DFT results

compound & symmetry & functional & ΔH$_{f}$ [eV per atom] \\
\hline
Mg$_{5}$MnNiO$_{8}$ & Immm & r2SCAN+rVV10 & -2.63 \\